Computed values

With HSE06, we obtain for Rb2PuF6 (P-3m1) a calculated least direct gap of 3.96 eV.
With HSE06, we obtain for orthorhombic NbAu (Pmma) (remark: without LO-TO splitting) a highest zone-center phonon of 198 cm-1.
Calculations on W3MoSe6S2 (P3m1) (at 600 K) with r2SCAN+rVV10 yield a frequency below which heat is carried in 100 nm grains (50%) of 90 cm-1 and a frequency below which heat is carried in 100 nm grains (90%) of 135 cm-1.
Calculations on tetragonal Cs₂PtF₄Cl₂ (I4/mmm) (ε = +2% along [001], all other strain components zero) with MGGAC yield a calculated band gap of 2.9 eV.
Calculations on monoclinic InGaAl₂S₆ (C2/c) with r²SCAN yield a hole mass (at 26° from [101]) of 1.1 m_e, a hole mass (along b) of 2.3 m_e and a hole mass (at 13° from [10−1]) of 7.0 m_e.
With r²SCAN, we obtain for monoclinic MnBO₃ (C2/c) a density of 4.18 g/cm³, an energy above competing phases of 11 meV/atom and a cohesive energy of 5.91 eV/atom.
Calculations on tetragonal SrIr₂Ge₂ (I4/mmm) with r²SCAN yield a superconducting temperature at other mu star (0.10) of 0.00 K and a superconducting temperature at other mu star (0.16) of 0.00 K.
Calculations on orthorhombic CeAl₂CmO₆ (Imm2) with r2SCAN+U yield a mean Bader basin volume (Ce) of 15.9 Å³, a mean Bader basin volume (Al) of 3.1 Å³, a mean Bader basin volume (Cm) of 15.8 Å³ and a mean Bader basin volume (O) of 11.5 Å³.
With HSE06, we obtain for monoclinic CaMgK₂I₆ (Pm) a calculated smallest direct gap of 3.837 eV.
With r2SCAN+rVV10, we obtain for monoclinic Zn₂TeSe (Cm) (at 600 kelvin) a frequency below which heat is carried (50%) of 38 cm-1 and a frequency below which heat is carried (90%) of 89 cm-1.
With r²SCAN, we obtain for CsLa(NH2)4 (Cc) a mean Bader basin volume (Cs) of 38.5 Å³, a mean Bader basin volume (La) of 20.6 Å³, a mean Bader basin volume (N) of 20.2 Å³ and a mean Bader basin volume (H) of 5.5 Å³.
With r2SCAN shifted to the HSE06 gap, we obtain for yttrium gallium garnet (Y₃Ga₅O₁₂) a refractive index at long wavelengths of 1.89, an electronic permittivity of 3.57, a refractive index at 589 nm of 1.92, a Abbe number of 49, an onset of direct absorption at 1 per μm of 5.36 eV and a calculated onset above band gap of 0.01 eV. When Y3Ga5O12 (Ia-3d) is measured, the refractive index is 1.91 (garnet, at 1060 nm) and the electronic permittivity is 3.72 (garnet).
With PBEsol, we obtain for rhombohedral MgZnSeTe (R3m) (ε_biax = +1.6% in the (0001) plane) a volume of 28 Å³/atom.
Calculations on cubic Gd₂Ge₂O₇ with HSE06 yield a calculated least direct gap of 5.02 eV.
Calculations on tetragonal La₂SnAs₄ (P4̄m2) with r2SCAN+rVV10 yield a states at Fermi level with spin-orbit coupling of 0.25 per eV per atom.
With r2SCAN shifted to the HSE06 gap, we obtain for cubic Ag₂SO₄ (Fd3̄m) an onset of direct absorption at 10 per μm of 4.81 eV, a direct absorption at 589 nm of 0.00 per μm and an efficiency of an ideal solar cell 0.5 μm thick by direct absorption of 0.2 %.
With Boltzmann equation in PET-MAD, on a structure that the potential relaxed and DFT didn't, we obtain for cristobalite-type BPO4 (I-4) (temperature: 300) a mean lattice thermal conductivity at 300 K by the Boltzmann equation in a learned potential of 45.35 W/(m K), a lattice thermal conductivity in its best direction at 300 K by the Boltzmann equation in a learned potential of 47.71 W/(m K), a lattice thermal conductivity in its worst direction at 300 K by the Boltzmann equation in a learned potential of 40.64 W/(m K), a ratio of the best direction's lattice thermal conductivity to the worst's at 300 K by the Boltzmann equation in a learned potential of 1.17, a mean lattice thermal conductivity with one isotope of each element at 300 K by the Boltzmann equation in a learned potential of 45.56 W/(m K) and a mean width of the phonons, as a share of their frequency, at 300 K by the Boltzmann equation in a learned potential of 0.73 %.
With r2SCAN+rVV10, we obtain for Fm-3m LaMg3(111) on R-3 CaSnF6(01-12) (remark: this method failed a lab check: work of separation) a work of separation of 4.48 J/m².
With r2SCAN+U, we obtain for monoclinic LuMoO₄ (C2/c) an elastic constant (C11) of 296 GPa, an elastic constant (C12) of 96.7 GPa, an elastic constant (C13) of 150 GPa, an elastic constant (C22) of 257 GPa, an elastic constant (C23) of 117 GPa and an elastic constant (C33) of 320 GPa.
Calculations on hexagonal ZnIn2S4 (P-3m1) with HSE06 + SOC yield a undoped conductivity over relaxation time (a, 600 K) of 0.00072 ×10¹⁸ per Ω m s and a undoped conductivity over relaxation time (a, 900 K) of 0.028 ×10¹⁸ per Ω m s.
With r2SCAN+U, we obtain for trigonal NaAgNpBr₆ (P3̄1c) an electrons per atom (filled shells, Ag 4d) of 9.9, a band centre from the valence band top (filled shells, Ag 4d) of -1.77 eV, an electrons per atom (filled shells, Np 6d) of 2.2, an electrons per atom (filled shells, Np 5f) of 3.8, a band centre from the valence band top (filled shells, Np 5f) of -1.29 eV and an electrons per atom (filled shells, Br 4p) of 5.4.
Calculations on tetragonal Ba₂LaZn₂TaO₈ (P4/mmm) with r²SCAN yield a mean Bader charge (Ba) of 1.58 e, a mean Bader charge (La) of 2.13 e, a mean Bader charge (Zn) of 1.27 e, a mean Bader charge (Ta) of 3.00 e and a mean Bader charge (O) of -1.35 e.
Calculations on holes in ErAgGe (P-62m) with HSE06 yield a Seebeck coefficient at 600 K (doping 1e+18 per cm³) of -18 μV/K, a Seebeck coefficient at 600 K (doping 1e+19 per cm³) of -17 μV/K, a Seebeck coefficient at 600 K (doping 1e+20 per cm³) of -9 μV/K and a Seebeck coefficient at 600 K (doping 1e+21 per cm³) of 45 μV/K.
Calculations on orthorhombic La₃Ni₂Ge₇ (Cmmm) with r²SCAN yield a states at the Fermi level of 0.34 per eV per atom.
With r2SCAN+rVV10, we obtain for monoclinic Y₆SiAs₂Te₃ (C2/m) a band centre from the Fermi level (filled shells, As 4p) of -3.23 eV, an electrons per atom (filled shells, Te 5s) of 1.6, a band centre from the Fermi level (filled shells, Te 5s) of -12.39 eV, an electrons per atom (filled shells, Te 5p) of 4.6 and a band centre from the Fermi level (filled shells, Te 5p) of -4.02 eV.
With r²SCAN, we obtain for monoclinic TaSb₂ (001) (C2/m) (outermost layer Sb, subsurface Ta) a work function of 5.0 eV.
Calculations on amorphous Sb35Ge28Te37 with r2SCAN with HSE06's shift (remark: a learned potential made the glass) yield a refractive index at 1550 nm of 5.558.
With r2SCAN+rVV10, we obtain for triclinic AgSnH₂F₈ (P1̄) a sizes of spin moments (with spin-orbit coupling, Ag) of 0.58 μB.
Calculations on 29.1Sc₂O₃-28.3Al₂O₃-42.5HfO₂ glass (mol%) with r²SCAN (remark: a learned potential made the glass) yield a static dielectric constant of 14.860.
With r2SCAN+rVV10, we obtain for trigonal Cs₄Au₆S₅ (P31m) an electron density of states mass of 1.1 m_e, an effective density of conduction states at 300 K of 2.9e+19 per cm³, a distance to the next conduction band of 0.39 eV, a hole mass of 5.8 m_e, a hole density of states mass of 7.6 m_e and an effective density of valence states at 300 K of 5.3e+20 per cm³.
With r²SCAN, we obtain for tetragonal HfTa₂N (P4/nmm) a plasma frequency of 4.65 eV, a rms Fermi velocity of 4.61 ×10⁵ m/s, a resistivity times mean free path of 11.5 ×10⁻¹⁶ Ω m², a lowest plasma frequency of 3.80 eV, a highest plasma frequency of 5.02 eV and a resistivity times mean free path along best axis of 10.2 ×10⁻¹⁶ Ω m².
Calculations on layered LiMoO₂ (R3̄m) (under 6 GPa) with HSE12s yield a lowest optical phonon at the zone centre (negative if imaginary) of 291.1 cm⁻¹.